r²SCAN run on D023 MnPd3, (001) face, top layer MnPd, then 2 Pd finished: E_vac − EF = 4.54 eV
PET-MAD-S 1.6 (machine-learned potential) run on Pb2SnSeTe2 (P3m1), (11-20) surface, 11.1 Å film finished: E_surf = 0.38 J/m²
HSE run on Tl3In2I5 (C2/m) finished: smallest interatomic separation = 3.524 Å
r²SCAN run on Ba2O6SrW (#225) finished: barium 5p occupation number per atom = 5.9, VBM-referenced center of mass of the occupied Ba 5p partial DOS = -11.26 eV, tungsten 5d occupation number per atom = 3.0, VBM-referenced center of mass of the occupied W 5d partial DOS = -3.81 eV, oxygen 2p occupation number per atom = 5.1, VBM-referenced center of mass of the occupied O 2p partial DOS = -1.73 eV
MACE-MPA-0 (machine-learned potential) run on AuCo2Fe2Ti (#44) finished: formation energy per atom = -0.16 eV/atom
HSE run on F5SnV (#71), spin-paired calculation (remark: doubtful) finished: theoretical band gap = 1.50 eV
r²SCAN+rVV10 shifted to the HSE06 gap run on Cl6PaRbTl (#163) finished: n(0) = 1.68, high-frequency dielectric constant = 2.82, n(589 nm) = 1.70, optical birefringence (λ → ∞) = 0.035, 589 nm birefringence = 0.037, Abbe number (νd) = 41
r²SCAN run on RuSi2 (Cmce) finished: mh* (∥ a) = 0.17 m₀, hole effective mass along the c axis = 0.22 m₀, mh* (∥ b) = 0.22 m₀
r²SCAN+rVV10 shifted to the HSE06 gap run on CsAgZrSe2S (P21/m) finished: n(0) = 2.58, high-frequency dielectric constant = 6.64, n(589 nm) = 2.99, optical birefringence (λ → ∞) = 0.274, 589 nm birefringence = 0.627, photon energy hν at the 1 per micron onset of direct absorption = 1.93 eV
r²SCAN run on Cu2MoO4 (#70) finished: high-frequency dielectric constant = 5.67, ε_ion = 2.47, optical index n = 2.38, birefringence = 0.099, reflectance R (hν < Eg) = 0.167, electronic contribution to the polarizability = 14.9 Å³ per formula unit
r²SCAN+U run on KNiAl2(PO4)3·2H2O (#15) finished: specific heat cv at 298 K = 0.777 kJ/(kg K)
HISS run on As4Ca2NbNi3 (#115), V_Ni^{×} (4-fold site), periodic cell with 30 atoms finished: DOS within ~0.4 eV of EF = 0.345 states/eV per atom
r²SCAN run on AlBaIrZn2 (#123) finished: Drude plasma frequency = 3.10 eV, RMS Fermi velocity = 5.73 ×10⁵ m/s, ρ0λ product = 33.9 ×10⁻¹⁶ Ω m², lowest free-carrier plasma energy = 2.92 eV, plasma frequency along the direction where it is highest = 3.43 eV, product of resistivity and electron mean free path along the most favourable axis = 28.9 ×10⁻¹⁶ Ω m²
r²SCAN+U run on AgCl2F3Ni (#15) finished: mh* along [101] = 1.2 m₀, m*h (5° off [10−1]) = 3.0 m₀, mh* (∥ b) = 5.9 m₀
r²SCAN+U run on Cu3Fe4HoO12 (#204) finished: bulk modulus B0 = 212 GPa
r²SCAN with HSE06 band edges run on MgO4Te (#13), N_O, 4g, (x, y, z) = (0.28, 0.4, 0.07), μi fixed by the compound's decomposition phases (remark: further charges may be stable) finished: defect formation energy at the valence band maximum (q = 0) = 4.30 eV, defect formation energy at the valence band maximum (q = -1) = 6.70 eV